First-principles data

| crystal | space group | system | theory | remark | result | experiment |
|---|---|---|---|---|---|---|
| InGaAlP₃ | P3m1, trigonal | - | MACE-MPA-0 (machine-learned potential) | - | softest optical mode frequency at q = 0 (negative if unstable) 61.01 cm^-1 | - |
| B₂NP | P3m1, trigonal | - | PBEsol | - | softest optical mode frequency at q = 0 (negative if unstable) 267.1 cm^-1 | - |
| CaBi₂Br₂ | P3̄m1, trigonal | - | r²SCAN+rVV10 | - | DOS effective mass of electrons mde 0.11 m₀; effective electron mass mn* in the direction of lowest mass 0.06 m₀; m*e along the heaviest axis 0.39 m₀; energy separation to the next conduction band at the CBM 1.52 eV; m*_DOS,h 1.43 m₀; minimum eigenvalue of the hole effective-mass tensor 0.25 m₀ | - |
| lizardite-type Co₃Si₂O₅(OH)₄ | P31m, trigonal | - | r²SCAN+U+rVV10 | the magnetic order is undecided | largest atom-resolved magnetic moment 2.61 μ_B; Js 0.59 T; FM stabilisation energy against the most favourable competing order 0.0 meV per magnetic atom | - |
| CdUO₄ | Cmmm, orthorhombic | - | HSE06 | - | calculated smallest direct gap 3.92 eV | - |
| ζ-Nb₄C₃ | - | - | r²SCAN+rVV10 | - | free-carrier plasma frequency along the direction where it is highest 3.90 eV; difference between the maximum and minimum plasma frequencies 1.43 eV | - |
| 3C-SiC | - | -1.2% biaxial strain parallel to (001) | revTPSS | - | strain energy per atom 4.143 meV per atom; mean in-plane stress (negative in compression) -5.356 GPa | - |
| rutile SnO2 | P42/mnm | at 4 GPa | GW (G0W0 from PBE) | - | calculated minimum direct band gap 2.497 eV | SnO2 (P42/mnm) at ambient pressure: band gap = 3.5 eV (approximate) |
| hexagonal PtSn | - | - | PBEsol | - | in-plane ρ0 × λ (⊥ c) 8.576 10⁻¹⁶ Ω m²; ρ0 × λ (∥ c) 16.05 10⁻¹⁶ Ω m² | - |
| sulvanite Cu₃NbTe₄ | - | - | HSEsol | - | calculated Eg 1.56 eV | - |
| Li₆PdBr₈ | Fm3̄m, cubic | - | r²SCAN+rVV10 | - | formation energy -1.45 eV/atom | - |
| MnNi₄In | P4/mmm, tetragonal | - | r2SCAN | the magnetic order is undecided | largest atom-resolved magnetic moment 3.62 μ_B; Js 0.13 T; spin polarization ratio at the Fermi energy (absolute value) 78 %; FM stabilisation energy against the most favourable competing order -29 meV per magnetic atom | - |
| half-Heusler VCoSn | - | - | PET-OMat-S (machine-learned potential) | - | softest optical mode frequency at q = 0 (negative if unstable) 212.0 cm^-1 | - |
| WPt | P4/mmm, tetragonal | - | PBE | - | formation energy -0.16 eV/atom | - |
| La₄Pt₃ | R3̄c, rhombohedral | NM calculation | r2SCAN | - | formation energy -1.13 eV/atom | - |
| Er₂NiSn₆ | Cmmm, orthorhombic | - | r2SCAN | - | density 8.58 g/cm³; density of states at the Fermi level 0.295 per eV per atom | - |
| TaZrTe₂S₂ | P2/m, monoclinic | - | LDA | - | average DOS within approximately ±0.4 eV of the Fermi level 0.481 states/eV per atom | - |
| ordered K₀.₈Na₀.₂Cl | R3̄m, rhombohedral | +1.2% biaxial strain parallel to (0001) | PBE | - | calculated minimum direct band gap 4.880 eV | - |
| ordered Cs₂Te₀.₅S₂.₅ | Pmc2₁, orthorhombic | - | r²SCAN+rVV10 | - | magnetic moment 0.00 μB/atom | - |
| BiCrO₃ | R3c, rhombohedral | - | a study of an altermagnet's splitting in HSE06 (with r²SCAN's k-mesh correction) | from a coarse k-mesh | average altermagnetic spin splitting (HSE06) 0.036 eV | - |
| Te₃O₇ | P1̄, triclinic | - | r²SCAN+rVV10 | - | formation energy -0.94 eV/atom | - |
| Na₂MgSnTe₄ | I4̄2m, tetragonal | element: Na | PBEsol, harmonic | - | softest optical mode frequency at q = 0 in GGA-PBEsol (negative if unstable) 47 cm^-1; PBEsol wavenumber of the highest mode at q = 0 with no LO-TO correction 249 cm^-1; lowest cell-doubling zone-boundary phonon frequency from PBEsol (imaginary frequencies given as negative) 27 cm^-1; largest imaginary phonon frequency from PBEsol (shown as negative, 0 if none) 0 cm^-1; maximum phonon frequency (PBEsol) 264 cm^-1; average phonon frequency (PBEsol) 105 cm^-1 | - |
| Y₂GeSiO₇ | Cm, monoclinic | - | LDA | doubtful | reciprocal of the direction-averaged inverse hole effective mass 2.964 m₀ | - |
| ordered Sn₀.₅Ge₀.₅OS | Cmmm, orthorhombic | under 8 GPa pressure | PBE | doubtful | average DOS within approximately ±0.2 eV of the Fermi level 0.092 states/eV per atom | - |
| Ba₂TaO₄ | I4/mmm, tetragonal | - | r2SCAN | - | photon-energy span of the optically clear window above the lowest-lying plasmon mode 3.04 eV; width of the energy window where the principal components of Re ε differ in sign 0.43 eV; CIELAB chroma 25; perceptual lightness L* 29; CIELAB a* 25; color coordinate b* -3 | - |
| LiI·H₂O | Pmma, orthorhombic | - | r²SCAN+D4 | - | magnetic moment 0.00 μB/atom | - |
| ordered Ta₀.₅Nb₀.₅Te₂ | P2/m, monoclinic | - | r²SCAN+rVV10 | - | free-carrier plasma frequency along the direction where it is highest 4.17 eV; plasma frequency averaged over directions in the layer plane 4.06 eV | - |
| Ti₃Ru₂Os | P3̄m1, trigonal | - | PET-OMAD-S (machine-learned potential) | - | volume per atom 14.2 A^3/atom | - |
| ZrFe4As2 | P42/mnm | double counting: fixed, kelvin: 600 | PBEsol+DMFT at 600 K with a fixed double counting | - | spectral weight on magnetic ions normalised to the total at the poorer edge of the DMFT energy gap, assigned 0 if there is no gap or a broad band sets it 0.0 % | - |
| BAlP₂ | P4̄m2, tetragonal | - | PBEsol | - | density 2.636 g/cm³; mean nearest-neighbour distance 2.111 angstrom; length of lattice vector a 3.471 angstrom; c lattice constant 5.216 angstrom; average B-site bond length (4 nearest neighbors) 2.043 angstrom | - |
| ordered Sr₀.₅Ca₀.₅WO₄ | I4̄, tetragonal | - | PBEsol | - | shear modulus (VRH average) 31.25 GPa; Young's modulus (Voigt–Reuss–Hill average) 82.44 GPa; maximum zone-centre phonon frequency ω_max of the modelled cell 910.5 cm^-1; mixing energy relative to CaWO₄ and SrWO₄ in the I41/a structure 7.766 meV per atom; ν (Hill average) 0.319; polycrystalline longitudinal sound velocity 4.319 km/s | - |
| rock salt ScN(001) | - | 15.8 Å thin film | PBE0 | - | calculated minimum direct band gap 1.646 eV | bulk ScN (rock-salt, Fm-3m): smallest direct gap = 2.1 eV |